Simulation summary

Crystal, Space group, System, Method, Result
hexagonal CeZnPb, P63/mmc, -, HSE, density of states within about 0.2 eV of the Fermi level 0.778 states/eV per atom; spin polarisation near the Fermi level 31.00 %; largest spin moment on one atom 1.007 μB
monoclinic Pd5Sn, C2, in the unit cell of Ag5Sn, mBEEF, density of states within about 0.2 eV of the Fermi level 0.751 states/eV per atom
CaAg2In, -, "(10-10) slab, film thickness ~8 Å, plane indexed on the ordered lattice", BEEF-vdW, density of states within about 0.2 eV of the Fermi level 0.609 states/eV per atom
tetragonal CaMgSb, I4/mmm, -, PBEsol+D3, density of states within about 0.2 eV of the Fermi level 0.255 states/eV per atom
MgGaAs, C2, "(001) surface, 15.0 Å film", r²SCAN, density of states within about 0.2 eV of the Fermi level 0.049 states/eV per atom
Ca2Os2Ge2C, C2/m, +3.6% shear strain between [010] and [001], HISS, density of states within about 0.2 eV of the Fermi level 0.243 states/eV per atom; energy relative to the unstrained cell 4.318 meV/atom; shear stress 2.149 GPa
tetragonal Sr2Cu, I4/mcm, in the unit cell of Sr2Au, DFT-LDA, density of states within about 0.2 eV of the Fermi level 0.864 states/eV per atom
hcp Fe, P63/mmc, +1% uniaxial strain along [1-100], GGA-PBEsol, "density of states within about 0.2 eV of the Fermi level 1.174 states/eV per atom; mean Fermi velocity 3.688 10⁵ m/s; energy relative to the unstrained cell 1.628 meV/atom; uniaxial stress, positive in tension 5.140 GPa"
ZrTa4, Fmmm, -, GGA-PBEsol, density of states within about 0.2 eV of the Fermi level 1.438 states/eV per atom
NbW3Mo, Fmm2, at 8 GPa, GGA-PBEsol, density of states within about 0.2 eV of the Fermi level 0.441 states/eV per atom
tetragonal CoRh2Pt, I-4m2, -, SCAN, density of states within about 0.2 eV of the Fermi level 1.105 states/eV per atom; mean Fermi velocity 3.124 10⁵ m/s; spin polarisation near the Fermi level -18.15 %; largest spin moment on one atom 2.164 μB
orthorhombic CaMg5Cu2, Immm, -, OFR2, density of states within about 0.2 eV of the Fermi level 0.476 states/eV per atom